Calculated properties

SevenNet-l3i5 (machine-learned potential) predicts that NaCu3ZrTe2S2 in Cmm2 has a cell volume V of 431.4 Å³, a number of atoms in the cell of 18 and a volume per atom of 23.96 Å³.
hybrid DFT (HSE06) predicts that KMgN in P4/nmm has a cell volume V (6 atoms) of 96.90 Å³.
DFT (r2SCAN) gives V3W2Si3 in Ibam a cell volume V (Z = 4) of 428.5 Å³.
hybrid DFT (HSE06) gives ScLiS2 in P3m1 a cell volume V (Z = 1) of 77.86 Å³.
rVV10 predicts that PdSe2Br6 in P-1 has a cell volume V of 275.0 Å³, a number of atoms in the cell of 9 and a volume per atom of 30.55 Å³.
DFT-PBEsol predicts that ScNbFeSiGe in Cm has a cell volume V (20 atoms) of 306.4 Å³.
hybrid DFT (HSE06) predicts that Pb2Hg6Se4Te3S in Fmm2 has a cell volume V of 2152 Å³ and a number of formula units Z of 4.
DFT-PBEsol predicts that GaAlO3 in R32 has a cell volume V (hexagonal axes) of 549.0 Å³ and a number of formula units Z of 12.
DFT-PBEsol gives zinc silicon nitride in R3m a cell volume V (hexagonal axes) of 125.4 Å³ and a number of atoms in the cell of 12.
DFT-PBEsol predicts that YGaO2Te in P4mm has a cell volume V of 89.60 Å³ and a number of formula units Z of 1.
DFT (r2SCAN) predicts that Sc2BeSi3 in P6/mmm has a cell volume V (12 atoms) of 188.3 Å³.
Stillinger-Weber (force field) predicts that cubic cadmium sulfide in F-43m has a cell volume V of 198.7 Å³, a number of atoms in the cell of 8 and a volume per atom of 24.83 Å³.